Simulation summary

Q: What does PET-MAD-S 1.6 (machine-learned potential) give for Hf4CN (I41md)?
A: The unit cell volume (Z = 4) is 375.7 Å³ and the volume per atom is 15.65 Å³.

Task: estimate the r2SCAN+rVV10 result for trigonal WBSe₃ (P3̄m1, trigonal).
Answer: unit-cell volume (20 atoms) 378.4 Å³ and volume per atom 18.92 Å³